Within r²SCAN+rVV10, Zn2BrCl3 (space group Pmm2) is found to have an elastic constant C11 of 64.6 GPa, an elastic constant C12 of 3.0 GPa, an elastic constant C13 of 14.1 GPa, an elastic constant C22 of 60.6 GPa, an elastic constant C23 of 13.5 GPa and an elastic constant C33 of 20.5 GPa.

C10H18O3 (space group P-1) was studied in r²SCAN+rVV10, where its elastic constant C44 equals 2.8 GPa, its elastic constant C55 equals 5.8 GPa, its elastic constant C66 equals 6.6 GPa, its elastic constant C14 equals -1.9 GPa, its elastic constant C15 equals -1.4 GPa and its elastic constant C16 equals -0.6 GPa.